First-principles data

Compound; Symmetry; System; Functional; Average nearest-neighbor distance [angstrom]; Minimum distance from S to its nearest neighbors [angstrom]; First-shell S bond distance (max.) [angstrom]
NaYSSe; No. 160; shear strain of +1.5% between the [0001] and [1-100] directions; HSE06; 2.816; 2.748; 2.982